Computed values

1. D022 Al₃Nb: PBEsol+DMFT γel 1.720 mJ/(mol K²)
2. rutile PdO₂: r²SCAN convex hull distance ΔE_hull 47 meV/atom, cohesion energy 3.66 eV per atom, total density of states (TDOS) at EF 0.64 per eV per atom, bare electronic specific heat coefficient γ 4.50 mJ/(mol K²), density 7.16 g/cm3; vs experiment: density = 7.44 g/cm³ (rutile, powder, pycnometric)